DFT results

Q: What does r2SCAN give for BaPdAgSb2 (space group Cmme)?
A: The a-axis lattice constant is 6.792 Å, the unit cell dimension b is 6.819 Å and the c-axis lattice parameter is 11.11 Å.

Q: What does PBEsol+DMFT at 600 K with a fixed double counting give for HfTaC2 (space group R-3m)?
A: The minimum of the magnetic-ion character at the VBM and at the CBM (DMFT, 0 if gapless or if the gap is set by a wide band) is 0.00 %.